Calculated properties

crystal, symmetry, method, "acoustic phonons' share of the electrons' resistance, to the nearest 5% [%]", momentum relaxation time of electrons [fs], "electron mobility from full matrix elements, along the best axis [cm²/(V s)]", "size of the Seebeck coefficient with 10¹⁸ electrons per cm³, by that model [μV/K]", electrons' density-of-states mass on HSE06's bands [mₑ], "weighted electron mobility, the mobility times the density-of-states mass to the power 3/2 [cm²/(V s)]"
K2CuP, "Cmcm, no. 63", "PBEsol, with HSE06's band energies", 0.00, 14, 96, 390, 0.49, 20